First-principles data

Within MEAM (force field), Al2NiCo in P2_1, #4 is found to have a volume of the unit cell of 99.72 Å³, a number of atoms in the cell of 8 and a volume per atom of 12.47 Å³.

Within PBEsol, Zr3HfC4 in Pm-3m, #221 is found to have a unit cell volume of 100.8 Å³, a number of formula units Z of 1 and a volume per atom of 12.60 Å³.

Within r²SCAN, Ir3PaB2 in P6/mmm, #191 is found to have a conventional cell volume of 81.36 Å³ and a number of atoms in the cell of 6.

RuNb2 in P-3m1, #164 was studied in MACE-MPA-0 (machine-learned potential), where its cell volume equals 99.54 Å³ and its number of atoms in the cell equals 6.

Within r²SCAN, MgNaH3 in R-3c, #167 is found to have a cell volume (hexagonal axes) of 330.9 Å³ and a number of formula units Z of 6.

SrY11Zn2S10 in P4/nmm was studied in r²SCAN, where its unit cell volume equals 1065 Å³ and its number of atoms in the cell equals 48.

Within MACE-MPA-0 (machine-learned potential), Zr3Si4C7 in R3m is found to have a unit cell volume (hexagonal axes, 42 atoms) of 548.4 Å³.

Al2O3 in Pbcn, #60 was studied in r²SCAN, where its unit cell volume equals 166.4 Å³ and its number of formula units Z equals 4.

Mg2P2O7 in P4_2/ncm, #138 was studied in r2SCAN+rVV10, where its volume of the unit cell equals 830.3 Å³ and its number of formula units Z equals 4.

PdIn in P213 was studied in r2SCAN+D3(BJ)-ATM, where its unit cell volume (Z = 4) equals 141.4 Å³.

Within r²SCAN, In2Hf3S6 in P-31m is found to have a conventional cell volume (Z = 1) of 267.0 Å³.

Within PBE, Te8Se in C2, #5 is found to have a unit cell volume of 612.7 Å³ and a number of formula units Z of 2.